Computed values

We ran PBEsol, with HSE06's band energies on Cs3Au3As2 (R-3m) and found that its acoustic-phonon share of the inverse hole mobility 1/μh (nearest 5%) is 5 %, its hole momentum relaxation time is 3 fs, its μh along c (tetragonal, trigonal or hexagonal) is 7 cm²/(V s), its full-matrix-element hole mobility along the axis where it is largest is 7 cm²/(V s), its magnitude of the Seebeck coefficient at a hole concentration of 10¹⁸ cm⁻³ in that model is 560 μV/K and its hole density-of-states effective mass (HSE06 bands) is 2.62 m₀.